DFT-r2SCAN predicts that Mg2Zn3Ga2 in C2/m has a density of electronic states at ε<sub>F</sub> of 0.25 per eV per atom. DFT-r2SCAN predicts that Ti<sub>2</sub>Nb<sub>3</sub>Si<sub>4</sub> in P2<sub>1</sub>/c, monoclinic has a density of electronic states at ε<sub>F</sub> of 0.37 per eV per atom. DFT-r2SCAN predicts that Ti<sub>3</sub>Mo in Fm-3m, cubic has a density of electronic states at ε<sub>F</sub> of 1.28 per eV per atom. DFT-r2SCAN predicts that Ni<sub>3</sub>Pd<sub>2</sub>Ga<sub>8</sub> in Cmmm, orthorhombic has a density of electronic states at ε<sub>F</sub> of 0.35 per eV per atom. DFT-r2SCAN gives La<sub>2</sub>BC<sub>2</sub> in C2/m, monoclinic a density of electronic states at ε<sub>F</sub> of 0.27 per eV per atom. DFT-r2SCAN predicts that Sc4Pt5In in P4/mmm has a density of electronic states at ε<sub>F</sub> of 0.44 per eV per atom. r2SCAN+rVV10 predicts that CsYbAlTe<sub>3</sub> in Cmcm, orthorhombic has a density of electronic states at ε<sub>F</sub> of 0.43 per eV per atom. DFT-r2SCAN gives CaIn<sub>2</sub>Ge<sub>2</sub> in P-3m1, trigonal a density of electronic states at ε<sub>F</sub> of 0.089 per eV per atom. DFT-r2SCAN gives Co<sub>5</sub>Ru in Cm, monoclinic a density of electronic states at ε<sub>F</sub> of 0.65 per eV per atom. DFT-r2SCAN predicts that Sc<sub>3</sub>Ti<sub>2</sub>NbN<sub>6</sub> in C2/m, monoclinic has a density of electronic states at ε<sub>F</sub> of 0.34 per eV per atom. DFT-r2SCAN gives La<sub>2</sub>Rh<sub>3</sub>PdP<sub>4</sub> in P-4m2, tetragonal a density of electronic states at ε<sub>F</sub> of 0.48 per eV per atom. DFT-r2SCAN gives Ni<sub>5</sub>GaAs<sub>2</sub> in Immm, orthorhombic a density of electronic states at ε<sub>F</sub> of 0.68 per eV per atom. DFT-r2SCAN predicts that ScPdAuZn in F-43m, cubic has a density of electronic states at ε<sub>F</sub> of 0.44 per eV per atom. DFT-r2SCAN gives Tm5Pd2In4 in Pbam a density of electronic states at ε<sub>F</sub> of 0.53 per eV per atom. r2SCAN+rVV10 gives Ba<sub>2</sub>SrInO in P4/mmm, tetragonal a density of electronic states at ε<sub>F</sub> of 0.36 per eV per atom. DFT-r2SCAN predicts that TaAu5 in P4/mmm has a density of electronic states at ε<sub>F</sub> of 0.45 per eV per atom. r2SCAN+rVV10 gives AsSe<sub>5</sub> in Cm, monoclinic a density of electronic states at ε<sub>F</sub> of 0.23 per eV per atom. DFT-r2SCAN predicts that Mg3Rh2Pd in Cmmm has a density of electronic states at ε<sub>F</sub> of 0.38 per eV per atom. DFT-r2SCAN gives La<sub>2</sub>CoGa<sub>2</sub> in C2/m, monoclinic a density of electronic states at ε<sub>F</sub> of 0.60 per eV per atom. r2SCAN+U predicts that RbCr<sub>2</sub>HfO<sub>8</sub> in C2/m, monoclinic has a density of electronic states at ε<sub>F</sub> of 0.24 per eV per atom. DFT-r2SCAN predicts that Y<sub>6</sub>Pd<sub>2</sub>In in Immm, orthorhombic has a density of electronic states at ε<sub>F</sub> of 0.66 per eV per atom. DFT-r2SCAN predicts that Ag<sub>2</sub>AlSnS<sub>4</sub> in I-4, tetragonal has a density of electronic states at ε<sub>F</sub> of 0.16 per eV per atom. DFT-r2SCAN gives LaMg<sub>4</sub>Ag in P-62m, hexagonal a density of electronic states at ε<sub>F</sub> of 0.62 per eV per atom. DFT-r2SCAN gives GdNi<sub>3</sub>Al<sub>9</sub> in R32, rhombohedral a density of electronic states at ε<sub>F</sub> of 0.18 per eV per atom.